Computed values

At the r²SCAN level, CoGa$_3$Sr in P6$_3$/mmc, no. 194 shows a calculated band gap of 0.0 eV.
According to r²SCAN, Au$_2$Sc$_2$Zn$_{15}$ in R$\bar{3}$m, no. 166 has an interband ε2 (3 eV) of 22 and an interband ε2 (5 eV) of 5.3.
At the r2SCAN+rVV10 level, H$_2$MnS$_2$ in C2/m, no. 12 shows a mean spins with what they induce (Mn) of 3 μB.
According to PET-OMAD-S (machine-learned potential), N$_2$Nb$_3$P$_2$Ta in Cm, no. 8 has a transverse speed of sound in a polycrystal of 3.499 km/s and an elastic Debye temperature of 490.7 K.